Simulation summary

hexagonal intermetallic Hf3Pd2In3 (space group P-62m, hexagonal) was studied in r²SCAN, where its density equals 11.33 g/cm³, its energy above competing phases equals 15 meV/atom, its cohesive energy equals 4.82 eV/atom and its states at Fermi level equals 0.58 per eV per atom.